NaRhIn2 [Cmcm]
functional: DFT (r2SCAN)
unit cell volume: 343.8 Å³
number of formula units Z: 4